First-principles data

formula  symmetry  method  remark  result
tetragonal PtCa₂N₂  I4/mmm, #139  DFT-r2SCAN  -  cell volume 160.7 Å³; number of formula units Z 2; volume per atom 16.07 Å³
tetragonal NiIrSi₂  P4mm, #99  DFT-PBEsol  -  cell volume (Z = 1) 50.32 Å³
monoclinic AlCuI₃Br  Cm, #8  PBE+D3(BJ)  -  cell volume 352.6 Å³; number of atoms in the cell 12
hexagonal Ga₅IrZr₃  P6̄2m, #189  r2SCAN+SOC  -  cell volume 156.0 Å³; number of atoms in the cell 9
1T-TiSe2  P-3m1  rev-vdW-DF2  -  cell volume 64.29 Å³; number of atoms in the cell 3
rhombohedral Cd₃Mg₂S₃Te₂  R3m, #160  DFT-HSE06  -  cell volume (hexagonal axes) 847.7 Å³; number of formula units Z 3; volume per atom 28.26 Å³
NaAg(CN)2  C2/c  DFT-r2SCAN  -  cell volume (24 atoms) 411.4 Å³
cubic GdLa₃O  Pm3̄m, #221  r2SCAN+rVV10  -  cell volume (5 atoms) 138.4 Å³
monoclinic In₅As₄P  Cm, #8  DFT-r2SCAN  -  cell volume 558.0 Å³; number of formula units Z 2
tetragonal ScBaSi  P4/nmm, #129  DFT-PBEsol  -  cell volume (6 atoms) 167.5 Å³
orthorhombic SnZnMgO₄  Imma, #74  MACE-MPA-0 (machine-learned potential)  -  cell volume (28 atoms) 330.3 Å³
orthorhombic InAuZrMg  Pmmm, #47  DFT-r2SCAN  -  cell volume 80.40 Å³; number of formula units Z 1; volume per atom 20.10 Å³
tetragonal SrBaTe₂  P4/mmm, #123  DFT-PBEsol  -  cell volume (4 atoms) 156.8 Å³
orthorhombic PtPdSiGe  Pmc2₁, #26  MACE-MPA-0 (machine-learned potential)  -  cell volume 126.2 Å³; number of formula units Z 2
triclinic Sn₂YCsCl₈  P1̄, #2  r2SCAN+rVV10  -  cell volume 372.2 Å³; number of atoms in the cell 12
tetragonal Pt₃Ti₂Mg  P4/mmm, #123  r2SCAN+D3(BJ)  -  cell volume (Z = 1) 90.54 Å³; volume per atom 15.09 Å³
tetragonal Al₄Ni₅Mo  P4/mmm, #123  AM05  -  cell volume 118.8 Å³; number of atoms in the cell 10
triclinic AgNbTaF₁₂  P1, #1  rev-vdW-DF2  -  cell volume 219.5 Å³; number of atoms in the cell 15
tetragonal ZnFe₆Ge  P4/mmm, #123  DFT-r2SCAN  -  cell volume (8 atoms) 96.12 Å³
TaW3Mo2  P4/mmm  optB88-vdW  -  cell volume 98.04 Å³; number of atoms in the cell 6
orthorhombic Ti₄ZrN₅  Immm, #71  PET-MAD-S 1.6 (machine-learned potential)  -  cell volume (20 atoms) 202.3 Å³; volume per atom 10.12 Å³
Bi2FeAlO6  R3  DFT-PBE  not the ground state  cell volume (hexagonal axes, 30 atoms) 368.1 Å³
HfZrN2O  I4mm  MACE-MPA-0 (machine-learned potential)  -  cell volume (10 atoms) 178.4 Å³
monoclinic Li₃FrTe₂  C2/m, #12  r2SCAN+rVV10  -  cell volume (Z = 4) 730.1 Å³